First-principles data

crystal & space group & functional & result \\
\hline
tetragonal lanthanum zinc nitride La$_3$ZnN & #123 & PET-OMat-S (machine-learned potential) & unit cell volume (5 atoms) 122.7 Å³ \\
trigonal GaAlNAs & #156 & MACE-MPA-0 (machine-learned potential) & unit cell volume (4 atoms) 66.60 Å³; volume per atom 16.65 Å³ \\
Sn2Si3Se6 & C2 & WC & unit cell volume (22 atoms) 524.9 Å³ \\
tetragonal cesium aluminum telluride CsAlTe$_2$ & #140 & PBEsol & unit cell volume (16 atoms) 569.9 Å³ \\
Cd4ZnSTe2Se2 & C2 & PBEsol & unit cell volume 1141 Å³; number of formula units Z 4 \\
cubic potassium nickel iodide K$_2$NiI$_6$ & #225 & r²SCAN+rVV10 & unit cell volume 1284 Å³; number of formula units Z 4 \\
orthorhombic intermetallic PdAuSn$_8$ & #21 & MACE-MPA-0 (machine-learned potential) & unit cell volume 507.9 Å³; number of formula units Z 2 \\
antifluorite potassium chloroplatinate & - & LDA & unit cell volume 829.2 Å³; number of atoms in the cell 36 \\
MnOs2Al3Ge2 & P4/mmm & r2SCAN & unit cell volume (8 atoms) 110.2 Å³; volume per atom 13.78 Å³ \\
tetragonal VMoNi$_{12}$InGa & #107 & PBEsol & unit cell volume 365.3 Å³; number of atoms in the cell 32 \\
tetragonal calcium gold zinc silicide Ca$_2$AuZn$_4$Si$_3$ & #115 & r2SCAN & unit cell volume 180.8 Å³; number of atoms in the cell 10; volume per atom 18.08 Å³ \\
tetragonal intermetallic Hf$_2$ZrRh & #123 & optB88-vdW & unit cell volume 79.16 Å³; number of formula units Z 1 \\